First-principles data

1. TiFe3Cd2 (P4/mmm): DFT-PBEsol (remark: another spin order may be lower) magnetic moment per formula unit 5.25 μB
2. NaAlB4 (P6/mmm): DFT-r2SCAN total magnetic moment 0.00 μB/formula unit
3. KOsF6 (R-3): optPBE-vdW (remark: other calculations of this phase find no net moment) magnetic moment 3.00 μB/formula unit
4. ScTiN2 (R-3m): DFT-r2SCAN total spin moment 0.00 μB per formula unit
5. NiFe4Te4 (Pmm2): DFT-r2SCAN total magnetization 0.00 μB per formula unit
6. Rb2CuV2O7 (Cc): DFT-r2SCAN total spin moment per formula unit 0.00 μB
7. Ca2RuIn (Immm): DFT-r2SCAN M_tot per f.u. 0.00 μ_B
8. TlBiS4 (P4/nbm): vdW-DF3-opt2 net moment 0.00 μB/formula unit
9. Co3Cu5 (P4/mmm): DFT-r2SCAN magnetic moment 5.37 μB per formula unit
10. Y3IrO7 (Cmcm): DFT-HSE06 (remark: other calculations of this phase find no net moment) total magnetic moment per formula unit 2.00 μB
11. PtI3 (C2/c): r2SCAN+rVV10 net moment per formula unit 0.00 μB
12. La2Co2Ni15 (R-3m): DFT-r2SCAN M_tot per f.u. 11.16 μ_B
13. SrO2 (C2/c): DFT-r2SCAN total magnetic moment per formula unit 0.00 μB
14. GaAl3N4 (P6_3mc): DFT-r2SCAN magnetic moment per formula unit 0.00 μB
15. Fe2P2O7 (P2_1/c): AM05 (remark: other calculations of this phase find no net moment) M_tot per f.u. 8.00 μ_B
16. Zr3WN6 (Ia-3): r2SCAN+rVV10 magnetic moment per formula unit 0.00 μB
17. SrInRhO4 (P-1): DFT-r2SCAN net magnetic moment 0.00 μB/formula unit
18. Ga2Te3 (Cc): DFT-r2SCAN M_tot per f.u. 0.00 μ_B
19. BaTh2Se5 (I4/mcm): HSE06+D3 magnetic moment per formula unit 0.00 μB
20. CoMnPN3 (P21): r2SCAN+rVV10 (remark: the magnetic order is undecided) net moment 2.00 μB/formula unit
21. Ba3Ag2Si4 (C2/m): DFT-r2SCAN magnetic moment per formula unit 0.37 μB
22. AlSbSe3 (Cmc2_1): r2SCAN+rVV10 net magnetic moment 0.00 μB per formula unit
23. Ge4Te3Se (R-3m): r2SCAN+rVV10 total magnetization 0.00 μB per formula unit
24. Co2NbWO8 (C2/m): PBE+U total spin moment 0.06 μB/formula unit
25. Li4Hf16Pd17Sn17 (I-4): DFT-r2SCAN net magnetic moment 0.00 μB per formula unit
26. Ru2SeS3 (P21): r2SCAN+rVV10 magnetic moment per formula unit 0.00 μB
27. LiIO3 (P6_3): DFT-r2SCAN magnetic moment per formula unit 0.00 μB
28. InTi3N2 (P6_3/mmc): DFT-r2SCAN total magnetic moment per formula unit 0.00 μB
29. RuRhCo2Ni (Cm): DFT-r2SCAN (remark: another spin order may be lower) magnetic moment 5.75 μB per formula unit
30. Rb3KBa2Cu2 (P3): DFT-r2SCAN magnetic moment 0.00 μB per formula unit
31. SrCaNb2O6 (Pmn2_1): DFT-r2SCAN magnetic moment 0.00 μB per formula unit
32. TiVB4 (Immm): DFT-r2SCAN net magnetic moment 0.00 μB/formula unit